Within anisotropic Eliashberg theory in PBEsol, RhRuTi2 in Fm-3m is found to have a critical temperature within the anisotropic Migdal–Eliashberg formalism of 5.7 K.